First-principles data

According to r2SCAN, Ti₃Nb₂MoB₄ in Amm2 has a ΔE_f of -0.70 eV per atom.
At the r2SCAN level, a random substitutional alloy of La₀.₇Ca₀.₃Mg₂Ni₉ in R3̄m shows a ΔE_f of -0.17 eV per atom.
According to r2SCAN+rVV10, Ag₂HgGeSe₃S in Cm has a ΔE_f of -0.23 eV per atom.
At the MS0 level, Cr6CoRh in Pm-3 (1 + 1 superlattice) (remark: doubtful) shows a ΔE_f of 0.23 eV per atom.
At the r2SCAN+rVV10 level, Ag₄IBr₃ in I4̄2m shows a ΔE_f of -0.33 eV per atom.
As measured, ReGe2 (phase not stated) has a formation enthalpy of -8.37 kJ/mol (vapor-tension measurements). At the r2SCAN level, ReGe₂ in C2/m shows a ΔE_f of 0.03 eV per atom.
According to r2SCAN, SrRuN₃ in Cmcm (remark: doubtful) has a ΔE_f of -0.34 eV per atom.
According to PET-OMat-S (machine-learned potential), Mg₄CuAl in I422 has a ΔE_f of -0.05 eV per atom.
At the r2SCAN+U level, Au2Ti2O5 in C2/m (no spin) shows a ΔE_f of -2.17 eV per atom.
At the r2SCAN level, K₂NdAcO₄ in P2/m shows a ΔE_f of -2.79 eV per atom.
According to HSE06, WTe2O8 in P-3m1 (remark: doubtful: it includes the strain energy of another functional's geometry) has a ΔE_f of -0.87 eV per atom.
At the LDA level, Sc₄C₂SbP in P6̄m2 shows a ΔE_f of -0.89 eV per atom.
According to r2SCAN+U, K₃V₂Br₂F₅ in I4/mmm has a ΔE_f of -2.65 eV per atom.
According to r2SCAN, CuAuAl₂Se₄ in I4̄2m has a ΔE_f of -0.64 eV per atom.
According to r2SCAN, Y₂ScCu₆ in P6/mmm has a ΔE_f of -0.20 eV per atom.
According to r2SCAN+U, AgCuFeO₄ in C2/m has a ΔE_f of -0.79 eV per atom.
At the r2SCAN level, Ba3Hf2O7 in I4/mmm shows a ΔE_f of -3.52 eV per atom.
According to r2SCAN, Ca2Al2Ga2SnGe in Cmmm (1 + 1 superlattice) has a ΔE_f of -0.22 eV per atom.
According to r2SCAN, La₃BiO₃ in C2/m has a ΔE_f of -3.03 eV per atom.
According to PBEsol, Nb₄As₃Se in P6̄m2 has a ΔE_f of -0.76 eV per atom.
At the r2SCAN level, Mg₄Ag₂Zn in R3̄m shows a ΔE_f of -0.10 eV per atom.
According to TM, HfTiMoPd in P4mm has a ΔE_f of -0.41 eV per atom.
At the r2SCAN level, Zr₃C₂N in P3̄m1 shows a ΔE_f of -1.37 eV per atom.
At the r2SCAN level, monoclinic SrBiO₃ shows a ΔE_f of -2.00 eV per atom.